compound & space group & case & functional & remark & result \\
\hline
Ag1 Ir1 Sc2 & Fm-3m & (110) face, t$_{film}$ = 9.3 Å & TASK & - & work function φ 3.33 eV \\
C2 Cl9 Pr5 & P-1 & - & r2SCAN & has imaginary modes; without LO-TO splitting & top zone-centre optical mode 1133 1/cm \\
ZrRh4Zn2Ga & P4/mmm & (101) surface, ending in Rh over ZrGa & r2SCAN & - & work function φ 4.06 eV \\
CdSiAs$_{2}$(110)/GaAs(110) heterostructure & - & - & r2SCAN+rVV10 & not checked against measurements & valence band lineup (film measured from the substrate) -0.18 eV; conduction band lineup (film measured from the substrate) 0.01 eV \\